r2SCAN+U run on Cs3Na2Mn2F9 [I4/mmm, No. 139] finished: ρ = 4.52 g/cm3, formation energy ΔEcp relative to the most competing phases = 14 meV per atom
MACE-MPA-0 (machine-learned potential) run on HfScAu8Zn2 [P-1, No. 2], at 1.5 GPa finished: lowest optical phonon frequency at Γ (imaginary shown as negative) = 41.57 cm⁻¹
r2SCAN+SOC run on TaNbCu3Al3 [P4mm], neutral Al-on-Nb antisite, 32-atom cell finished: average DOS within approximately ±0.4 eV of the Fermi level = 0.446 states/eV per atom
r2SCAN+rVV10 run on B2AsP [Pmc21] finished: ρ = 4.21 g/cm3, formation energy ΔEcp relative to the most competing phases = 28 meV per atom, crystal binding energy relative to isolated atoms = 5.08 eV atom⁻¹
DFT (r2SCAN) run on RhGe2 [C2/m, No. 12] finished: orbital-resolved DOS at EF for Rh 4d (eV⁻¹ per Rh atom) = 0.32, orbital-resolved DOS at EF for Ge 4s (eV⁻¹ per Ge atom) = 0.035, orbital-resolved DOS at EF for Ge 4p (eV⁻¹ per Ge atom) = 0.20
DD-RSH-CAM run on MgZn4SeTe4 [R3m, No. 160], at 2 GPa finished: theoretical bandgap energy = 2.18 eV
r2SCAN+U run on CsFe(SeO3)(SeO4) [R32, No. 155] finished: ΔE_hull = 0.0 meV per atom, ρ = 4.03 g/cm3
r2SCAN+U+rVV10 shifted to the HSE06 gap run on NaBiCoCl6 [P-31c, No. 163] finished: refractive index in the long-wavelength limit = 1.92, clamped-ion dielectric permittivity ε(∞) = 3.67, refractive index n (λ = 589 nm) = 1.97, long-wavelength refractive-index anisotropy = 0.069, birefringence Δn at 589 nm = 0.077, Vd = 25
r2SCAN+rVV10 with HSE06 band edges run on tungsten sulfoselenide [P-3m1, No. 164], hydrogen interstitial finished: unpaired-spin count for q = +1 = 0.00, unpaired-spin count for q = 0 = 1, unpaired-spin count for q = -1 = 0.00
DFT (r2SCAN) run on YMgSn2 [P4/mmm, No. 123] finished: ε2 at 0.5 eV excluding the intraband (Drude) term = 62, ε2 at 0.75 eV excluding the intraband (Drude) term = 57, ε2 at 1 eV excluding the intraband (Drude) term = 30, ε2 at 1.25 eV excluding the intraband (Drude) term = 26, ε2 at 1.5 eV excluding the intraband (Drude) term = 16, ε2 at 2 eV excluding the intraband (Drude) term = 14
SG4 run on RuCoCu2Al6 [P3m1, No. 156] finished: average DOS within approximately ±0.2 eV of the Fermi level = 0.344 states/eV per atom
r2SCAN+rVV10 run on (100)-oriented Cs2SnTe4 surface [C2, No. 5] finished: surface energy = 0.19 J m⁻²
r2SCAN+rVV10 run on SiO2(100) [I-42d] on an IrAs3(110) [Im-3] substrate finished: shortest interfacial contact distance = 1.78 angstrom
DFT (r2SCAN) run on Pt5AgGe [P4/mmm, No. 123] finished: ωp = 5.67 eV, square root of the mean-square Fermi velocity = 5.41 ×10⁵ m/s, ρ0 × λ = 9.56 ×10⁻¹⁶ Ω m², lowest plasma frequency ωp = 5.21 eV, maximum plasma energy ħω_p = 5.88 eV, resistivity × MFP along the best axis = 9.23 ×10⁻¹⁶ Ω m²
DFT (r2SCAN) run on MgPd6Pt [P4/mmm, No. 123] finished: orbital-resolved DOS at EF for Pd 4d (eV⁻¹ per Pd atom) = 1.31, orbital-resolved DOS at EF for Pt 5d (eV⁻¹ per Pt atom) = 1.73
r2SCAN with spin–orbit coupling run on LiGeBO4 [I-4, No. 82], holes finished: Seebeck coefficient at 900 K and a carrier concentration of 1e+18 cm⁻³ = 915 uV/K, Seebeck coefficient at 900 K and a carrier concentration of 1e+19 cm⁻³ = 717 uV/K, Seebeck coefficient at 900 K and a carrier concentration of 1e+20 cm⁻³ = 518 uV/K, Seebeck coefficient at 900 K and a carrier concentration of 1e+21 cm⁻³ = 320 uV/K
r2SCAN+SOC run on keithconnite (Pd20Te7) finished: average DOS within approximately ±0.4 eV of the Fermi level = 0.435 states/eV per atom
r2SCAN+U run on Sr10FeRu4O20 [I4/m, No. 87] finished: K/G = 1.90, longitudinal sound velocity vL = 6.46 km/s, shear wave velocity = 3.59 km/s, average sound velocity = 4.00 km/s, TD = 497 K, theoretical minimum κL = 1.3 W/(m K)
r2SCAN+D3(BJ) run on Al5GaTe6 [Cm, No. 8] finished: direction-averaged hole mass mh (harmonic mean) = 0.551 m₀, maximum zone-centre vibrational frequency of the computational cell = 438.1 cm⁻¹, mixing enthalpy with respect to C2/m GaTe and C2/m AlTe = -3.266 meV per atom
DFT (r2SCAN) run on RuAl6 [Cmcm, No. 63] finished: average interband ε₂ between 800 and 2500 nm = 39
DFT (r2SCAN) run on half-Heusler HfCoBi (remark: signs depend on the cell's orientation) finished: r41^ion = -1.20 pm/V
DFT (r2SCAN) run on DyNi2Si [R-3m, No. 166] (remark: the crystal is unstable) finished: energy liberated by reaction with solid Al = 1.18 eV per Al atom
DFT (r2SCAN) run on (001)-oriented La4ZnIn3 surface [P4/mmm, No. 123], top layer La, then In, La and Zn finished: workfunction = 2.99 eV
r2SCAN+rVV10 run on glassy Hf0.87Lu0.13O1.94 (remark: a learned potential made the glass) finished: mass density = 9.52 g/cm3